First-principles data

When WS2 monolayer on a Ta2Se electrode is calculated with r2SCAN+rVV10, the unrelaxed work of separation is 0.346 J/m², the spacing is 3.30 Å, the work function of the contact is 3.76 eV and the change of vacuum level on adding the sheet is 0.315 eV.
We ran r2SCAN+rVV10 on monoclinic Tl3Pb2NpSe6 [C2/m] and found that its mean electron effective mass is 1.70 electron masses.
When I-42d AgAlTe2(110) on I-42d CuInTe2(110) is calculated with hybrid DFT (HSE06) (remark: not checked against measurements), the valence offset (film less substrate) is -0.46 eV and the conduction offset (film less substrate) is 0.67 eV.
When 86.4ZrO2–13.6Ta2O5 glass (mol%) is calculated with r2SCAN+rVV10 (remark: a learned potential made the glass), the electronic dielectric constant is 4.65 and the static dielectric constant is 21.9.
We ran PBEsol, for the best-conducting or the mean polarisation on monoclinic V6SiC3 [P21/m] (wavelength: 633, thickness: 10) (remark: above a zero of ε1 at 1.03 eV that is too damped to count) and found that its energy of the lowest plasmon for the best-conducting or the mean polarisation is 22.20 eV.
When rhombohedral Fe3Te4 [R-3] is calculated with DFT (r2SCAN), the net magnetic moment is 1.03 μB per atom.
We ran MGGAC on Ti8VMo [P4/m] (1 + 1 superlattice) and found that its density of states within about 0.4 eV of the Fermi level is 1.619 states/eV per atom.
We ran r2SCAN+rVV10 on amorphous Ta47Lu27Hf26 oxide (remark: a learned potential made the glass) and found that its density is 8.61 g/cm³.
We ran hybrid DFT (HSE06) on monoclinic Ba2Hf3Se8 [C2/m] and found that its electronic permittivity is 6.23, its refractive index is 2.50, its birefringence is 0.308, its reflectance below the gap is 0.183 and its electronic polarisability is 59.8 Å³ per formula unit.
When orthorhombic Fe5Cu [Cmmm] is calculated with DFT (r2SCAN), the states at the Fermi level is 0.83 per eV per atom.
We ran DFT (r2SCAN) on tetragonal HfRhIrSn [I-4m2] and found that its elastic constant (C11) is 277 GPa, its elastic constant (C12) is 176 GPa, its elastic constant (C13) is 167 GPa, its elastic constant (C33) is 331 GPa, its elastic constant (C44) is 81.4 GPa and its elastic constant (C66) is 151 GPa.
We ran DFT (r2SCAN) on YIrZn [Pnma] and found that its field gradient Vzz (Y) is 3.59 ×10²¹ V/m², its field gradient's asymmetry (Y) is 0.31, its field gradient Vzz (Zn) is -3.01 ×10²¹ V/m², its field gradient's asymmetry (Zn) is 0.64, its quadrupole coupling size (Zn) is 8.86 MHz and its highest NQR line (Zn) is 2.49 MHz.